LiYTe2 [R-3m]; PET-OMAD-S (machine-learned potential); lowest optical-branch frequency at the BZ center (negative for an imaginary mode): 93.42 cm⁻¹
SrMnIrP₂ [I4̄m2]; DFT-HSE06; lowest optical-branch frequency at the BZ center (negative for an imaginary mode): 98.26 cm⁻¹
LaZrCo₂Sn₂ [P3̄m1], lattice parameters set to LaZrCo₂Ge₂ values; MACE-MPA-0 (machine-learned potential); lowest optical-branch frequency at the BZ center (negative for an imaginary mode): 121.4 cm⁻¹
Ti3Pt [Pm-3n], at 3 GPa; DFT-PBEsol; lowest optical-branch frequency at the BZ center (negative for an imaginary mode): 120.4 cm⁻¹